Simulation summary

With HSE06+BSE, we obtain for RbCdSbCl₆ (P312) (+2.4% biaxial strain in the (0001) plane) a ground-state direct-exciton binding energy of 0.958 eV, a lowest optically allowed excitonic transition energy of 3.356 eV and a refractive index at 589 nm including excitonic effects of 2.060.